Computed values

intermetallic Mg3Ir2Ag in P4/mmm | r2SCAN meta-GGA | N(E) within ~0.4 eV of EF: 0.349 states/eV per atom
Mo6RuAlC4 (molybdenum ruthenium aluminum carbide) in P-6m2 | HSE06 hybrid DFT | N(E) within ~0.4 eV of EF: 0.521 states/eV per atom
intermetallic NiRuAl3 in Cmcm | HSE06 hybrid DFT | N(E) within ~0.4 eV of EF: 0.363 states/eV per atom
intermetallic Fe5Ni6Ga in C2/m | HSE12s | N(E) within ~0.4 eV of EF: 0.275 states/eV per atom | spin polarization P close to the Fermi level: -24.76 % | maximum spin magnetic moment on a single atom: 3.523 Bohr magnetons